VO(AsO4) [C2/c, #15] | r²SCAN+rVV10 | unit cell volume: 369.9 Å³ | number of formula units Z: 4